Computed values

ZnC2O4 (P21/c), Cl on O's site, site 4e at 0.2 0.2 0.82 | r²SCAN with HSE06 band edges | transition level above valence band (+1/0) 3.10 eV | transition level below conduction band (+1/0) 2.09 eV | transition level above valence band (0/-1) 4.38 eV | transition level below conduction band (0/-1) 0.81 eV